Compound & Space group & System & Theory & Remark & Result & experimental value \\
\hline
BaAuAl & P213 & - & r2SCAN meta-GGA & - & calculated energy band gap 0.00 eV & - \\
Na2Pd(OH)6 & P-3, no. 147 & - & HSE06 hybrid DFT & - & calculated energy band gap 3.91 eV & - \\
NbWIr6 & P4/mmm, no. 123 & - & r2SCAN meta-GGA & - & N(EF) with SOC 0.40 per eV per atom; cohesive energy with SOC 7.02 eV atom⁻¹ & - \\
Ti7TaN8 & Fm-3m & - & r2SCAN meta-GGA & - & volume 9.6 Å³ per atom & - \\
fluorite CaF2 & - & - & DFT (PBE) & - & E_form -3.92 eV atom⁻¹ & formation enthalpy -1228 kJ/mol (298 K) \\
Ca2Rh & Fm-3m, no. 225 & - & r2SCAN meta-GGA & - & position of the reflectivity dip 460 nm; reflectivity at the dip 37 % & - \\
TaTiW6 & P4/mmm, no. 123 & - & r2SCAN meta-GGA & - & E_form -0.07 eV atom⁻¹ & - \\
BaFe2P2 & I4/mmm, no. 139 & - & r2SCAN meta-GGA & - & Ba 5d contribution to N(EF) in states per eV per Ba atom 0.13; Fe 3d contribution to N(EF) in states per eV per Fe atom 0.18; P 3p contribution to N(EF) in states per eV per P atom 0.043 & - \\
Ge0.18As0.29Se0.35S0.18 glass & - & - & r2SCAN+rVV10 & a learned potential made the glass & volumetric mass density 3.961 g/cm^3; Young's modulus (Y) 17.736 GPa; mean coordination number 2.650; mean bond length ⟨d⟩ 2.378 Å; formation energy per atom -0.112 eV atom⁻¹ & - \\
pyrite-type SiN2 & - & -2.4% (001) biaxial strain & GFN1-xTB (tight binding) & - & calculated smallest valence-to-conduction band gap at the same k-point 7.084 eV & - \\
Mn4Ru2Al3Ga3 & I4/mmm & - & HSE06 hybrid DFT & doubtful: it relaxed to a cell whose proportions differ from the given one's by over 8% & volume 14.6 Å³ per atom & - \\
Mo5Re24 & I-43m & - & r2SCAN meta-GGA & - & optical absorption per unit volume of a small spherical particle in water between 400 and 700 nm 8.7 μm²/μm³; optical absorption per unit volume of a small spherical particle in water between 700 and 1350 nm 2.9 μm²/μm³ & - \\
NiRhF6 & R-3 & - & r2SCAN meta-GGA & - & lattice parameter a 4.900 Å; c lattice constant 13.49 Å; ρ_calc 4.893 g/cm^3; mean nearest-neighbor separation 1.935 Å & - \\
La2TaPt4Ge3 & P-4m2 & - & r2SCAN meta-GGA & - & Re εr at 633 nm wavelength 8.3; imaginary part of the dielectric function at 633 nm 16 & - \\
Ir3Si(001) (I4/mcm)/BiGaO3(001) (Pcca) stack & - & - & r2SCAN+rVV10 & - & smallest cross-interface atomic separation 1.65 Å; interface dipole -0.47 eV & - \\
BaMg2Al2N4(110) surface & P4/m, no. 83 & - & r2SCAN meta-GGA & - & surface ionization potential (IP) 2.19 eV & - \\